Crystal  Symmetry  Theory  Density of states within about 0.2 eV of the Fermi level [states/eV per atom]
hexagonal Y-Pt-Pb compound YPt₂Pb  P6₃/mmc, #194  r2SCAN meta-GGA  0.478
Ag3B  P6322  optB88-vdW  0.145